DFT results

WMoGe4 (space group P4/mmm) by HISS -> unit cell volume 87.95 Å³, number of formula units Z 1
Mg1 Nb1 Ni2 (space group No. 123) by PET-OMat-S (machine-learned potential) -> conventional cell volume 56.67 Å³, number of formula units Z 1
Co1 Ga2 Nb5 (space group No. 140) by r2SCAN meta-GGA -> unit-cell volume (32 atoms) 523.5 Å³
Al1 B1 Y1 (space group No. 63) by DFT (PBEsol) -> unit cell volume (Z = 4) 204.8 Å³, volume per atom 17.07 Å³
Ga2 La1 N3 (space group No. 164) by r2SCAN meta-GGA -> unit cell volume (6 atoms) 72.91 Å³
Zn4OTe3 (space group P-43m) by TM -> unit cell volume (8 atoms) 183.3 Å³
Ge2 Ir3 Pt1 (space group No. 187) by r2SCAN meta-GGA -> volume of the unit cell 87.67 Å³, number of atoms in the cell 6
UNiSb2 (space group P4/nmm) by r2SCAN+rVV10 -> cell volume (8 atoms) 175.4 Å³, volume per atom 21.93 Å³
orthorhombic Bi$_2$Se$_3$ by r2SCAN+rVV10 -> cell volume (20 atoms) 569.0 Å³, volume per atom 28.45 Å³
H4 Hg1 Rb2 (space group No. 70) by r2SCANh -> unit-cell volume (Z = 8) 1229 Å³
Ce3 Ge13 Ru4 (space group No. 105) by r2SCAN meta-GGA -> volume of the unit cell 739.6 Å³, number of formula units Z 2
HgZnSn2Bi4 (space group I-4) by SevenNet-l3i5 (machine-learned potential) -> cell volume V 605.9 Å³, number of atoms in the cell 16, volume per atom 37.87 Å³
claudetite II (As$_2$O$_3$) (space group No. 14) by r2SCAN+rVV10 -> unit cell volume (20 atoms) 319.8 Å³
S1 Ti1 (space group No. 194) by LAK -> unit cell volume 61.08 Å³, number of formula units Z 2
As1 Li2 P1 Sr2 (space group No. 187) by DFT (PBEsol) -> volume of the unit cell (6 atoms) 133.7 Å³
O2 Pb1 Se1 Zr1 (space group No. 123) by DFT (PBEsol) -> volume of the conventional unit cell (Z = 1) 92.84 Å³
In1 Sb1 by r2SCANh -> cell volume (8 atoms) 278.8 Å³, volume per atom 34.85 Å³
Be2 Hf1 S4 (space group No. 164) by r2SCAN+rVV10 -> cell volume (7 atoms) 130.5 Å³, volume per atom 18.64 Å³
Al2 Ge2 Na1 (space group No. 164) by r2SCAN meta-GGA -> unit-cell volume 110.2 Å³, number of formula units Z 1, volume per atom 22.03 Å³
Ag1 Al1 Ga4 Te8 (space group No. 111) by DFT (PBEsol) -> volume of the conventional unit cell 422.5 Å³, number of formula units Z 1, volume per atom 30.18 Å³
Co1 Ni2 Ti1 (space group No. 63) by r2SCAN meta-GGA -> volume of the conventional unit cell (32 atoms) 366.4 Å³
Ni1 O1 (space group No. 131) by rigid-ion Morse (force field) -> conventional cell volume 47.24 Å³, number of formula units Z 2
Mg1 N2 Zn2 (space group No. 164) by r2SCAN meta-GGA -> volume of the unit cell 54.35 Å³, number of formula units Z 1
Ga1 O4 Y1 Zn1 (space group No. 10) by r2SCAN meta-GGA -> unit-cell volume (Z = 2) 171.8 Å³